Computed values

Cs2As2TeSSe4 (P1) / PET-MAD-S 1.6 (machine-learned potential) / incompressibility 13 GPa
BaCa(SO$_{4}$)$_{2}$ (P-3m1), negative charge carriers (e⁻) / HSE06+SOC / absolute Seebeck coefficient S(T = 300 K) at doping level N = 1e+18 cm⁻³ -436 μV/K / absolute Seebeck coefficient S(T = 300 K) at doping level N = 1e+19 cm⁻³ -243 μV/K / absolute Seebeck coefficient S(T = 300 K) at doping level N = 1e+20 cm⁻³ -86 μV/K
SrCrO3 (P21/m) / r2SCAN+U / mean atomic volume 11.5 A^3/atom
Hf2CN (R-3m) / r2SCAN / ε″ (interband, 0.5 eV) 2.0 / ε″ (interband, 0.75 eV) 0.74 / ε″ (interband, 1 eV) 5.2 / ε″ (interband, 1.25 eV) 2.5 / ε″ (interband, 1.5 eV) 1.5 / ε″ (interband, 2 eV) 3.0
AgZnAlF$_{6}$ (P-31c), free holes / r2SCAN+SOC (remark: The holes are so heavy that they may hop rather than move in bands, which the calculation assumes) / maximum power factor per unit relaxation time (PF/τ) at 300 K 15 ×10¹⁰ W/(m K² s)
Ru$_{3}$PtAl$_{4}$ (R-3m) / r2SCAN / DOS at E$_{F}$ with SOC 0.28 per eV per atom / spin-orbit-corrected cohesive energy E$_{coh}$ 5.63 eV atom⁻¹
ZnMnP$_{2}$O$_{7}$ (P-1) / r2SCAN+U / rigidity modulus 50.6 GPa / elastic modulus 134 GPa / Poisson's ratio σ 0.33 / theoretical density 4.01 g/cm^3 / incompressibility K 127 GPa / universal anisotropic index 0.97
Sn3AsO4F3 (R3) / SevenNet-0 (machine-learned potential) / incompressibility 9 GPa
BiRu$_{2}$O$_{6}$ (P-31m) / r2SCAN / electron occupation of the 2p subshell per oxygen atom 4.9 / DOS-weighted average of E − E$_{VBM}$ over occupied O 2p states -4.29 eV
Cu$_{3}$MoN$_{4}$ (Pmn2$_{1}$) / r2SCAN / mean atomic volume 11.2 A^3/atom
SrLaAu$_{3}$(1 1 0) surface (Cmcm), t$_{film}$ = 7.9 Å / PBEsol / γ$_{surf}$ 0.90 J/m2
ZnMn2F6 (P42/mnm) / HSE06 / calculated minimum direct band gap 4.83 eV